Ba$_2$Pr$_2$Bi$_3$ (#166) | r2SCAN+rVV10 (remark: 4f moments left out; the magnetic order is undecided) | magnetic moment per formula unit 1.00 μB